MgBi2O6 [P42/mnm] by HSE06 → calculated band gap 1.04 eV; vs experimental value: optical gap 1.8 eV (diffuse reflectance)
MoCr3 [Cmcm] by r²SCAN → maximum local magnetic moment 2.61 μB, μ0M 0.02 T, modulus of the electron spin polarization P(EF) 5 %, energy of the lowest non-ferromagnetic order relative to the ferromagnetic state -217 meV per magnetic atom
Li₄CoFe₃P₄O₁₆ [Pm, no. 6] by r2SCAN+U → energy separation to the next valence band of the same spin 0.04 eV, energy separation between the spin-up and spin-down valence-band maxima 0.06 eV
RuNbAs [F4̄3m, no. 216] by LDA → isotropic shear modulus μ (Hill approximation) 73.27 GPa, Young's modulus (Voigt–Reuss–Hill average) 197.1 GPa, elastic tensor component C11 290.9 GPa, elastic tensor component C12 172.8 GPa, elastic tensor component C44 84.66 GPa
Ir₃MgLa₂Sb₄ [P4̄m2, no. 115] by r²SCAN → intraband plasma frequency 3.78 eV, root-mean-square Fermi velocity 6.16 ×10⁵ m/s, figure of merit ρ0λ 22.0 ×10⁻¹⁶ Ω m², minimum plasma frequency 2.61 eV, ħω_p (max) 4.24 eV, ρλ product along the best axis 18.0 ×10⁻¹⁶ Ω m²
ZnCu₂O₄ [I4₁/amd, no. 141], temperature: 300 by Boltzmann equation in r2SCAN+U → average lattice thermal conductivity at 300 K (r2SCAN+U) 24.2 W/(m·K), lowest directional κL at 300 K (r2SCAN+U, phonon BTE) 7.14 W/(m·K), κL,max/κL,min at 300 K from the r²SCAN+U phonon BTE 4.59, mean relative phonon linewidth at 300 K (BTE, r2SCAN+U) 1.19 %, relative contribution of phonon coherences to the lattice thermal conductivity at 300 K (BTE, r2SCAN+U) 2.12 %
gallosilicate bromide sodalite (Ga₃Na₄Si₃O₁₂Br) by r²SCAN → mean phonon frequency ⟨ω⟩ for Na atoms 188 cm⁻¹, mean phonon frequency ⟨ω⟩ for Ga atoms 259 cm⁻¹, mean phonon frequency ⟨ω⟩ for Si atoms 595 cm⁻¹, mean phonon frequency ⟨ω⟩ for O atoms 501 cm⁻¹, mean phonon frequency ⟨ω⟩ for Br atoms 77 cm⁻¹
Mn₂MgP₂ [P3̄m1, no. 164] by r²SCAN → volumetric mass density 3.75 g/cm3, formation energy with respect to competing phases -10 meV/atom, E_coh per atom 3.64 eV per atom
BaPbAu2As2 [P-3m1], on the lattice of BaCaAu2As2 by LDA → calculated band gap 0.00 eV
ZnMgRb₂F₆ [Fm3̄m, no. 225], on the lattice of Rb2MgCdF6 by HSE06 → calculated band gap 7.44 eV
non-crystalline HfO₂-TiO₂-SiO₂-La₂O₃ (29 mol% TiO₂, 14.5 mol% SiO₂ and 3.6 mol% La₂O₃, balance HfO₂) by r2SCAN with HSE06's shift (remark: a learned potential made the glass) → calculated Tauc gap energy ET 4.589 eV, refractive index (633 nm) 2.065
Au₃NaGe [Pa3̄, no. 205] by HSE06 → calculated band gap 0.00 eV
AlGa₃AsSb₃ [Pmm2, no. 25] by PBEsol → minimum optical phonon frequency ω_min at the Γ point (imaginary modes negative) 51.03 cm⁻¹, isotropic average of the lattice thermal conductivity tensor at 300 K 20.41 W/(m·K), κl,avg (300 K, no isotope scattering) 20.73 W/(m·K)
La4Ga2O9 [P21/c] by HSE06 → calculated band gap 5.33 eV
CaInGa [C2/m] by r²SCAN → magnitude of CQ(In) 113 MHz, highest-frequency In NQR line 18.1 MHz, main component Vzz of the EFG tensor at Ga 2.12 ×10²¹ V/m², electric field gradient asymmetry η at the gallium nucleus 0.24, magnitude of CQ(Ga) 8.75 MHz, highest-frequency Ga NQR line 4.42 MHz
Ti₃Hf₂MgN₆ [C2/m, no. 12] by r²SCAN → reflectance (λ = 450 nm) 20 %, reflectance (λ = 550 nm) 42 %, reflectance (λ = 633 nm) 64 %, reflectance (λ = 650 nm) 66 %
C₂H₆ON₂ [P2₁/c, no. 14], (001)-oriented surface by r2SCAN+rVV10 → surface ionisation energy 5.70 eV
CuLi₇ [Fmmm, no. 69], on the lattice of Au7Cu by r²SCAN → ⟨dNN⟩ 2.692 Å, mean distance between the lithium site and the 12 closest atoms 2.893 Å
AlCdSbTe [R3m, no. 160], Hᵢ center by r2SCAN+rVV10 with HSE06 band edges → (+/-) defect level above the top of the valence band 0.87 eV, (+/-) defect level below the bottom of the conduction band 0.91 eV
Nb4C3 [R3m] by r²SCAN → 4d-projected electron count per Nb site in the occupied bands 3.9, occupied Nb 4d band centre relative to EF -3.46 eV, 2p-projected electron count per C site in the occupied bands 3.2, occupied C 2p band centre relative to EF -4.37 eV
WZn₂SrN₄ [I4̄2m, no. 121] by r²SCAN → powder d_eff 19.3 pm/V, maximum second-order NLO coefficient d for co-polarized fundamental and SH waves 26.4 pm/V, Miller δ 0.115 pm/V
Sr₂GeN₂ [Cmce, no. 64] by HSE06 + SOC → intrinsic conductivity normalised by the relaxation time τ at 300 K 3.6 ×10¹⁸ per Ω m s, intrinsic conductivity normalised by the relaxation time τ at 600 K 7.4 ×10¹⁸ per Ω m s, intrinsic conductivity normalised by the relaxation time τ at 900 K 11 ×10¹⁸ per Ω m s
La₄Sr₃O₉ [Cc, no. 9] by r2SCAN shifted to the HSE06 gap → photon energy at which the direct absorption coefficient reaches 1 μm⁻¹ 5.55 eV, calculated absorption onset energy minus bandgap 0.24 eV, photon energy at which the direct absorption coefficient reaches 10 μm⁻¹ 5.87 eV, linear absorption coefficient (direct transitions, 589 nm) 0.00 per μm, ideal solar conversion efficiency of a 0.5 micron thick PV cell without phonon-assisted absorption 0.0 %
Fe₉LaSi₄ [I4/mcm, no. 140], dilute B_Si center by r²SCAN (remark: with a chemical potential of -0.76 eV for the replaced atom) → solution energy relative to the elemental solute 1.01 eV
CsSe₂ [C2/c, no. 15] by HSE06 → calculated band gap 0.00 eV
SnTiZrC [P3̄m1, no. 164] by r²SCAN → formation energy -0.81 eV per atom
Nb₂ScK₃O₈ [P3̄m1, no. 164], on the lattice of K3LuNb2O8 by PBEsol → calculated band gap 3.95 eV
Pt₄Ca₂Ge₃Sb [P4̄m2, no. 115] by r²SCAN → bandwidth of hyperbolic dispersion 0.00 eV, average interband dielectric loss factor ε″ over the 800–2500 nm band 33
V₂WO₆ [P4₂/mnm, no. 136], Mn_W center, 1 in 4 by r²SCAN (remark: doubtful) → substitutional energy 0.73 eV
Cu₃RhCa₂ [R3̄m, no. 166] by r²SCAN → average Bader volume of Ca 13.2 Å^3, average Bader volume of Rh 23.2 Å^3, average Bader volume of Cu 17.1 Å^3
Ni3In2Sb [P6/mmm] by MACE-MPA-0 (machine-learned potential) → isotropic shear modulus μ (Hill approximation) 43.83 GPa, Young's modulus (Voigt–Reuss–Hill average) 115.0 GPa, elastic tensor component C11 163.6 GPa, elastic tensor component C12 80.20 GPa, elastic tensor component C13 60.72 GPa, elastic tensor component C33 189.8 GPa
HfLi₂Cl₆ [P3̄1c, no. 163] by r2SCAN+rVV10 → formation energy -2.18 eV per atom